DFT results

With r2SCAN+rVV10, we obtain for Sn8CrPb23Te32 (space group Cm, monoclinic) a mass per unit volume of 7.66 g/cm³, a decomposition energy (negative if stable) of 18 meV atom⁻¹, a cohesive energy per atom of 3.28 eV atom⁻¹ and a total density of states (TDOS) at EF of 0.06 per eV per atom.
With r2SCAN+rVV10, we obtain for Bi4As2S3 (space group P4/mmm) a mass per unit volume of 7.74 g/cm³, a decomposition energy (negative if stable) of 331 meV atom⁻¹, a cohesive energy per atom of 2.78 eV atom⁻¹ and a total density of states (TDOS) at EF of 0.79 per eV per atom.
With GGA-PBEsol, we obtain for ZnHfN2 (space group I41/amd) a mass per unit volume of 10.15 g/cm³, a mean nearest-neighbour distance of 2.175 angstrom, an a-axis length of 4.336 angstrom, a lattice parameter c of 9.465 angstrom and an average Zn-site bond length (6 nearest neighbors) of 2.298 angstrom.
With r²SCAN, we obtain for SnIrMnTi (space group F-43m, cubic) a mass per unit volume of 10.8 g/cm³.